Simulation summary

When Sc₃In₂Te₆ in C2/m is calculated with r²SCAN+rVV10, the unscreened Drude plasma frequency ħω_p is 2.10 eV, the smallest principal Drude plasma energy ħω_p is 1.86 eV, the lowest plasmon energy ħω_pl is 15.21 eV, the absorptance averaged over the solar spectrum in the opaque limit is 63 %, the luminous transmittance of a 10 nm thick film is 30 % and the spectral extent of optical hyperbolicity is 0.00 eV.